First-principles data

| Formula | Space group | System | Functional | RPBE molecular adsorption energy of N2 [eV] |
|---|---|---|---|---|
| orthorhombic calcium chromium nitride (Ca3CrN3) | Cmcm, #63 | (010) slab | RPBE | -0.52 |
| Ti3W2C4N | P63mc | (10-10) surface | RPBE | -0.89 |